DFT results

Crystal, Symmetry, Case, Method, Remark, Result
CsRb3Br3I, Amm2, -, AM05, doubtful, directional harmonic mean hole mass ⟨1/m_h*⟩⁻¹ 1.868 m₀
P4/nmm WO3(001) with a Fd-3m C(100) overlayer, -, -, r2SCAN+rVV10, -, d_min (film–substrate) 1.27 Å
ordered Hf1.5Ti0.5Zn, No. 99, -, r2SCAN meta-GGA, -, unscreened Drude plasma energy 3.88 eV; minimum Drude plasma frequency over polarization directions 2.82 eV; energy of the lowest plasmon mode 8.04 eV; absorptance averaged over the solar spectrum in the opaque limit 46 %; T_lum (film thickness 10 nm) 20 %; energy width ΔE of the hyperbolic window 0.00 eV
BaNiNpO6, No. 5, at 600 K, r2SCAN+U, -, cubic-to-harmonic force ratio in percent at classical thermal displacements 22; 100 × τ_4ph⁻¹/τ_total⁻¹ for heat-carrying modes 12; percentage contribution of tunneling to thermal conductivity 21